Simulation summary

SevenNet-l3i5 (machine-learned potential) predicts that cubic caesium lead bromide has a unit cell volume (5 atoms) of 217.3 Å³. r²SCAN+U gives FeZrF6 in Immm a unit cell volume of 271.2 Å³, a number of formula units Z of 2 and a volume per atom of 16.95 Å³.